Computed values

* Ag2F7Rb in C2/c: DFT-r2SCAN V/N 16.5 Å^3/atom
* Hg2La in P6/mmm: DFT-r2SCAN shear modulus μ 22 GPa, elastic modulus (E) 58 GPa
* BeF6Pd in P-1: r2SCAN+rVV10 ρ 3.82 g/cc, energy above the convex hull of competing phases 35 meV/atom, cohesive energy Ec 3.86 eV atom⁻¹
* Cl3I3PbTi in P3, freestanding sheet, 2 layers: PBE+D3(BJ) cleavage energy Ecl 0.20 J m-2